Simulation summary

Crystal & Case & Theory & Remark & Result \\
\hline
amorphous lanthanum-hafnium-oxygen (18.2 at.% La, 18.2 at.% Hf and 63.6 at.% O) & interstitial Cu atom, site-to-site average & DFT-HSE06 & this method failed its lab check; a learned potential made the glass & effective correlation energy U (charge +2) 1.29 eV; effective correlation energy U (charge +1) 2.81 eV; effective correlation energy U (charge 0) -0.90 eV \\
amorphous titanium-oxygen (33.3 at.% Ti and 66.7 at.% O) & interstitial Cl atom, site-to-site average & DFT-HSE06 & this method failed its lab check; a learned potential made the glass & effective correlation energy U (charge 0) -1.25 eV \\
amorphous zirconium-oxygen (33.3 at.% Zr and 66.7 at.% O) & Sb incorporated on the Zr site, site-to-site average & DFT-HSE06 & this method failed its lab check; a learned potential made the glass & effective correlation energy U (charge 0) -1.23 eV \\
amorphous silicon-oxygen (33.3 at.% Si and 66.7 at.% O) & holes trapped by the film itself, site-to-site average & DFT-HSE06 & this method failed its lab check; a learned potential made the glass; HSE06 spreads holes too much in silica & effective correlation energy U (charge +1) 1.02 eV \\
amorphous yttrium-oxygen (40 at.% Y and 60 at.% O) & interstitial Mg atom, site-to-site average & DFT-HSE06 & this method failed its lab check; a learned potential made the glass; only 3 of 6 sites gave a value & effective correlation energy U (charge +1) 0.11 eV \\
amorphous tungsten-oxygen (25 at.% W and 75 at.% O) & interstitial Cu atom, site-to-site average & DFT-HSE06 & this method failed its lab check; a learned potential made the glass; only 2 of 6 sites gave a value & effective correlation energy U (charge +2) 1.85 eV \\
amorphous lanthanum-oxygen (40 at.% La and 60 at.% O) & Cr incorporated on the La site, site-to-site average & DFT-HSE06 & this method failed its lab check; a learned potential made the glass & effective correlation energy U (charge +2) 0.74 eV; effective correlation energy U (charge +1) 0.79 eV; effective correlation energy U (charge 0) 0.89 eV \\